{"formula": "hexagonal GaBNAs", "sg": "P-6m2", "case": "at 0.5 gigapascals", "xc": "r2SCAN+D3(BJ)", "cell volume per atom [Å³/atom]": 15.8}
{"formula": "Sr2ZnAsBi", "sg": "P21/m", "case": "neutral Zn-on-Bi antisite, 30-atom cell", "xc": "optB88-vdW", "remark": "doubtful: a missing or small moment may come from starting with too little spin, or none", "total spin magnetic moment of the cell [Bohr magnetons]": 0.000, "largest local magnetic moment (spin contribution) [Bohr magnetons]": 0.000}
{"formula": "cubic perovskite potassium zinc fluoride", "case": "biaxially strained by +3% in the (001) plane", "xc": "mBJ", "computed band gap Eg [eV]": 6.64}
{"formula": "La3Pd5Si", "sg": "Imma", "xc": "r2SCAN meta-GGA", "formation enthalpy [eV atom⁻¹]": -0.92}
{"formula": "triclinic SrCuCr2O8", "sg": "P-1", "xc": "r2SCAN+U", "magnetic Curie temperature [K]": 1.7, "mean-field estimate of the ordering temperature [K]": 3.9, "Curie-Weiss temperature θCW [K]": 3.9, "magnon band width [meV]": 4.1, "magnon stiffness constant D [meV Å²]": 2.4, "exchange stiffness [pJ/m]": 0.01}
{"formula": "monoclinic ordered Pt2Sn0.5Ge0.5", "sg": "C2/c", "xc": "r2SCAN meta-GGA", "unscreened plasma energy of the conduction electrons [eV]": 5.32, "minimum unscreened plasma energy over polarizations [eV]": 4.72, "energy of the lowest plasmon mode [eV]": 17.31, "Q_LSP (−ε′/ε″) at 633 nm": 0.20, "αs (opaque sample) [%]": 37, "visible light transmission (VLT) through a 10 nm film [%]": 22}
{"formula": "finnemanite (Pb5As3O9Cl)", "case": "Pb 4f7/2 core level", "xc": "HSE06 hybrid DFT", "binding energy relative to the valence band maximum [eV]": 135.17}
{"formula": "hexagonal ScMgSn", "sg": "P63/mmc", "xc": "r2SCAN meta-GGA", "CIE L*": 72, "a*": 1, "yellowness (b*)": -1, "CIELAB chroma C*": 2}